Q: What does DFT (r2SCAN) give for intermetallic BaY₂Zn₃ (space group P4/mmm)?
A: The real part of the dielectric constant at a wavelength of 633 nm is -1.4 and the imaginary permittivity ε″ at 633 nm is 17.